We ran r²SCAN on IrCdTeO6 [P-31c, No. 163] and found that its me* is 2.60 m0.

When In2MgSeSTe2 [P1, No. 1] (P1 order with 50% unlike pairs) is calculated with MACE-MPA-0+D3(BJ) (machine-learned potential), the volume is 30.8 Å³/atom.

We ran r²SCAN on cadmium pyrotantalate (Cd2Ta2O7) [Fd-3m, No. 227] and found that its hull distance is 0.0 meV atom⁻¹, its E_coh is 5.95 eV per atom, its crystallographic density Dx is 8.27 g/cm3 and its SOC-corrected formation energy is -2.499 eV per atom.

We ran r²SCAN on Ni7Y3B2 [R-3m, No. 166] and found that its real part of the dielectric function at 633 nm is -2.5 and its Im(ε) at 633 nm is 19.

We ran r²SCAN on LaBa3O4 [C2/m, No. 12] and found that its ε″ (interband, 0.5 eV) is 1.6, its ε″ (interband, 0.75 eV) is 0.59, its ε″ (interband, 1 eV) is 0.29, its ε″ (interband, 1.25 eV) is 0.24, its ε″ (interband, 1.5 eV) is 0.21 and its ε″ (interband, 2 eV) is 0.14.

When amorphous Si62B31Al7 oxynitride with 62% N is calculated with r2SCAN+rVV10 (remark: a learned potential made the glass), the electronic dielectric constant εel is 3.20 and the total static dielectric constant is 6.21.

When Fe5Ga [Cmmm] is calculated with N12, the net spin moment is 1.75 Bohr magnetons per atom.

When GaNi2Er2 [Immm, No. 71] is calculated with r²SCAN, the Fermi-level DOS projected onto Er 5d orbitals (per eV per Er atom) is 0.46, the Fermi-level DOS projected onto Ni 3d orbitals (per eV per Ni atom) is 0.45, the Fermi-level DOS projected onto Ga 4s orbitals (per eV per Ga atom) is 0.021 and the Fermi-level DOS projected onto Ga 4p orbitals (per eV per Ga atom) is 0.61.

When Al3CuNiCoZr3 [P-6, No. 174] is calculated with r²SCAN, the logarithmic volume derivative of the magnetic moment is 13.6 and the bulk modulus of elasticity is 138 GPa.

When ZnLiCsSe2 [I-4m2, No. 119] (on the lattice of CsLiZnS2) is calculated with HISS+SOC, the calculated smallest valence-to-conduction band gap at the same k-point is 3.676 eV.

We ran HSE06 on MnThPo3 [Cmcm, No. 63] and found that its calculated minimum direct band gap is 0.79 eV.

When Re2VSe4 [P1, No. 1] is calculated with r²SCAN, the hull distance is 53 meV atom⁻¹, the E_coh is 4.86 eV per atom, the crystallographic density Dx is 8.27 g/cm3 and the SOC-corrected formation energy is -0.571 eV per atom.

When YNiGa2 [Cmmm] is calculated with r²SCAN, the occupation n_4d per Y atom is 2.0, the mean energy of the filled yttrium 4d states measured from the Fermi level is -2.30 eV, the occupation n_3d per Ni atom is 8.8, the mean energy of the filled nickel 3d states measured from the Fermi level is -2.05 eV, the occupation n_4s per Ga atom is 1.1 and the mean energy of the filled gallium 4s states measured from the Fermi level is -6.79 eV.

We ran r2SCAN+rVV10 on InBiCaBr6 [P-31c, No. 163] and found that its calculated minimum direct band gap is 2.71 eV and its calculated band gap with SOC is 1.61 eV.

We ran r²SCAN on AuPd2Y8 [C2/m, No. 12] and found that its logarithmic volume derivative of the magnetic moment is 0.62 and its bulk modulus of elasticity is 56.2 GPa.

We ran r²SCAN on NiAlIO6 [P42nm] and found that its pressure derivative of the band gap is 24.1 meV/GPa, its calculated derivative of the band gap with respect to ln V is -4.81 eV, its calculated V(∂Eg^dir/∂V) is -4.94 eV, its logarithmic volume derivative of the magnetic moment is 0.01 and its bulk modulus of elasticity is 200 GPa.

We ran r²SCAN on Ga3InZn4Ba2 [P-4m2, No. 115] and found that its electric field gradient Vzz at Ba is 3.87 ×10²¹ V/m², its η of the EFG at Ba is 0.17, its Ba quadrupolar coupling constant CQ (absolute value) is 22.1 MHz, its highest pure quadrupole resonance frequency of barium is 11.1 MHz, its electric field gradient Vzz at In is -10.3 ×10²¹ V/m² and its η of the EFG at In is 0.00.

We ran r²SCAN on Ti2HfGe [Cmcm, No. 63] (remark: metallic, and in good metals electrons carry most of the heat) and found that its B/G is 1.78, its longitudinal acoustic velocity is 5.29 km/s, its S-wave velocity VS is 3.00 km/s, its Debye sound velocity vD is 3.34 km/s, its θD is 381 K and its glass limit of κ_lat is 0.93 W/(m K).

When ZnCdMg2Se4 [P-42m, No. 111] is calculated with PBEsol, the lowest ω_opt(Γ) (< 0 if imaginary) is 50.93 cm-1, the direction-averaged optical dielectric constant is 5.964, the isotropically averaged refractive index n(λ → ∞) is 2.442 and the linear birefringence (e-ray index minus o-ray index) is -0.033.

When RhNi2 [P21/m, No. 11] is calculated with r²SCAN, the density of states at the Fermi energy is 0.96 per eV per atom.

We ran r²SCAN on antiperovskite CuCo3N and found that its density of states at the Fermi energy is 0.34 per eV per atom.

We ran PBEsol on WHfN2 [P-6m2, No. 187] and found that its volume is 12.4 Å³/atom.

We ran r2SCAN+rVV10 on amorphous Ge33S67 (remark: a learned potential made the glass) and found that its harmonic heat capacity at 100 K is 0.274 J g⁻¹ K⁻¹, its harmonic heat capacity at 150 K is 0.364 J g⁻¹ K⁻¹, its harmonic heat capacity at 200 K is 0.423 J g⁻¹ K⁻¹, its harmonic heat capacity at 250 K is 0.459 J g⁻¹ K⁻¹, its harmonic heat capacity at 300 K is 0.483 J g⁻¹ K⁻¹ and its harmonic heat capacity at 400 K is 0.509 J g⁻¹ K⁻¹.

When O vacancy in Na2Ta4O11 [R-3c] (site 36f at 0.03 0.28 0.53) is calculated with DD-RSH-CAM (remark: further charges may be stable), the trap level Et − Ev (+/2+) is 5.01 eV, the trap depth Ec − Et (+/2+) is 1.19 eV, the trap level Et − Ev (0/+) is 5.31 eV and the trap depth Ec − Et (0/+) is 0.90 eV.